r2SCAN meta-GGA predicts that LaMg4Rh [Pmma, no. 51] has an elastic constant C11 of 54.3 GPa, an elastic constant C12 of 46.7 GPa, an elastic constant C13 of 34.1 GPa, an elastic constant C22 of 64.1 GPa, an elastic constant C23 of 34.1 GPa and an elastic constant C33 of 86.8 GPa.
r2SCAN meta-GGA predicts that Cr2RhIr [Cmmm, no. 65] has an elastic constant C11 of 392 GPa, an elastic constant C12 of 164 GPa, an elastic constant C13 of 60.6 GPa, an elastic constant C22 of 293 GPa, an elastic constant C23 of 168 GPa and an elastic constant C33 of 395 GPa.
r2SCAN meta-GGA predicts that BaNi8As4 [I4/m, no. 87] has an elastic constant C11 of 208 GPa, an elastic constant C12 of 102 GPa, an elastic constant C13 of 90.5 GPa, an elastic constant C33 of 181 GPa, an elastic constant C44 of 62.5 GPa and an elastic constant C66 of 46.5 GPa.
r²SCAN+rVV10 gives Y6ScTe8 [Fm-3m] an elastic constant C11 of 150 GPa, an elastic constant C12 of 14.2 GPa and an elastic constant C44 of 19.0 GPa.
r²SCAN+U gives Rb2NaMoF6 [Fm-3m, no. 225] an elastic constant C11 of 91.9 GPa, an elastic constant C12 of 23.1 GPa and an elastic constant C44 of 20.9 GPa.
r2SCAN meta-GGA gives Sr3Cu4Ge4 [Immm] an elastic constant C11 of 134 GPa, an elastic constant C12 of 35.7 GPa, an elastic constant C13 of 47.0 GPa, an elastic constant C22 of 100 GPa, an elastic constant C23 of 44.9 GPa and an elastic constant C33 of 126 GPa.
r²SCAN+rVV10 predicts that V2SeS3 [C2/m, no. 12] has an elastic constant C44 of 34.8 GPa, an elastic constant C55 of 26.9 GPa, an elastic constant C66 of 24.9 GPa, an elastic constant C15 of -9.5 GPa, an elastic constant C25 of -12.5 GPa and an elastic constant C35 of -20.9 GPa.
r2SCAN meta-GGA predicts that V3Ru3Si2 [R3m, no. 160] has an elastic constant C11 of 427 GPa, an elastic constant C12 of 175 GPa, an elastic constant C13 of 170 GPa, an elastic constant C33 of 409 GPa, an elastic constant C44 of 120 GPa and an elastic constant C14 of -10.5 GPa.
r²SCAN+U predicts that CaCrSiO5 [C2/c] has an elastic constant C44 of 48.3 GPa, an elastic constant C55 of 112 GPa, an elastic constant C66 of 67.8 GPa, an elastic constant C15 of 49.0 GPa, an elastic constant C25 of 10.0 GPa and an elastic constant C35 of -25.5 GPa.
r2SCAN meta-GGA gives Sc5Ru4Ga [P4/mmm, no. 123] an elastic constant C11 of 243 GPa, an elastic constant C12 of 80.0 GPa, an elastic constant C13 of 87.7 GPa, an elastic constant C33 of 198 GPa, an elastic constant C44 of 49.9 GPa and an elastic constant C66 of 53.7 GPa.
r2SCAN meta-GGA gives Ca2Pt2In [C2/c, no. 15] an elastic constant C11 of 127 GPa, an elastic constant C12 of 51.5 GPa, an elastic constant C13 of 65.1 GPa, an elastic constant C22 of 110 GPa, an elastic constant C23 of 52.6 GPa and an elastic constant C33 of 124 GPa.
r2SCAN meta-GGA predicts that Sr3Zn3Al2 [Cmcm, no. 63] has an elastic constant C11 of 76.8 GPa, an elastic constant C12 of 29.3 GPa, an elastic constant C13 of 19.2 GPa, an elastic constant C22 of 56.7 GPa, an elastic constant C23 of 15.5 GPa and an elastic constant C33 of 69.0 GPa.
r²SCAN+U predicts that LaCrSbO6 [Cc, no. 9] has an elastic constant C11 of 254 GPa, an elastic constant C12 of 132 GPa, an elastic constant C13 of 91.2 GPa, an elastic constant C22 of 262 GPa, an elastic constant C23 of 95.5 GPa and an elastic constant C33 of 176 GPa.
r²SCAN+rVV10 predicts that C18H12O14Yb2 [P-1, no. 2] has an elastic constant C44 of 11.0 GPa, an elastic constant C55 of 14.3 GPa, an elastic constant C66 of 21.5 GPa, an elastic constant C14 of 6.2 GPa, an elastic constant C15 of -6.2 GPa and an elastic constant C16 of -13.7 GPa.
r2SCAN meta-GGA predicts that LaPtAl4 [Cmcm, no. 63] has an elastic constant C44 of 50.2 GPa, an elastic constant C55 of 75.7 GPa and an elastic constant C66 of 58.4 GPa.
r²SCAN+rVV10 gives Ba2CaGa2P4 [C2/m, no. 12] an elastic constant C11 of 86.3 GPa, an elastic constant C12 of 25.9 GPa, an elastic constant C13 of 27.0 GPa, an elastic constant C22 of 110 GPa, an elastic constant C23 of 31.5 GPa and an elastic constant C33 of 102 GPa.
r2SCAN meta-GGA gives CuVS3 [Pnma, no. 62] an elastic constant C44 of 14.2 GPa, an elastic constant C55 of 37.2 GPa and an elastic constant C66 of 22.9 GPa.
r2SCAN meta-GGA predicts that Cu2ZnGeTe2S2 [Fmm2, no. 42] has an elastic constant C11 of 106 GPa, an elastic constant C12 of 27.5 GPa, an elastic constant C13 of 52.2 GPa, an elastic constant C22 of 125 GPa, an elastic constant C23 of 50.3 GPa and an elastic constant C33 of 91.0 GPa.
r2SCAN meta-GGA predicts that Ba2TiOF6 [Cc, no. 9] has an elastic constant C46 of 1.6 GPa.
r²SCAN+rVV10 gives Ag2HgGeTe3S [Cm, no. 8] an elastic constant C11 of 44.6 GPa, an elastic constant C12 of 28.6 GPa, an elastic constant C13 of 36.1 GPa, an elastic constant C22 of 65.5 GPa, an elastic constant C23 of 33.3 GPa and an elastic constant C33 of 47.5 GPa.
r²SCAN+U gives Sr2NiF8 [C2/m, no. 12] (remark: elastically unstable) an elastic constant C46 of 9.1 GPa.
r2SCAN meta-GGA predicts that SrPd6Si4 [P-6m2] has an elastic constant C11 of 218 GPa, an elastic constant C12 of 122 GPa, an elastic constant C13 of 128 GPa, an elastic constant C33 of 192 GPa and an elastic constant C44 of 55.2 GPa.
r2SCAN meta-GGA gives Cu6In [R-3, no. 148] an elastic constant C11 of 219 GPa, an elastic constant C12 of 106 GPa, an elastic constant C13 of 82.4 GPa, an elastic constant C33 of 233 GPa, an elastic constant C44 of 28.4 GPa and an elastic constant C14 of 17.6 GPa.
r²SCAN+U predicts that Ag2MnTeO6 [R3, no. 146] has an elastic constant C11 of 211 GPa, an elastic constant C12 of 102 GPa, an elastic constant C13 of 73.8 GPa, an elastic constant C33 of 144 GPa, an elastic constant C44 of 1.1 GPa and an elastic constant C14 of 6.0 GPa.